We ran r²SCAN on NaFeO₂ (P31c) and found that its unit cell volume is 385.9 Å³ and its number of atoms in the cell is 24.
When TlAl(SO4)2 (P-3m1) is calculated with r²SCAN, the volume of the unit cell (12 atoms) is 173.0 Å³.
We ran r²SCAN on MnPd₈Sn₂ (Immm) and found that its unit-cell volume (Z = 2) is 360.4 Å³.
We ran PBEsol on CaBi (P63/mmc) and found that its cell volume V (4 atoms) is 134.8 Å³.
When NbRh (Pmma) is calculated with r²SCAN, the conventional cell volume (Z = 2) is 62.99 Å³ and the volume per atom is 15.75 Å³.
When TiTaCoAl (Pmmm) is calculated with PET-OMat-S (machine-learned potential), the unit cell volume (Z = 1) is 59.56 Å³.
When ordered K₀.₅Li₀.₅Si (I4̄2d) is calculated with r²SCAN, the volume of the conventional unit cell is 999.4 Å³ and the number of atoms in the cell is 32.
When Pd₄Se (Fdd2) is calculated with PET-OMAD-S (machine-learned potential), the cell volume V is 616.2 Å³ and the number of atoms in the cell is 40.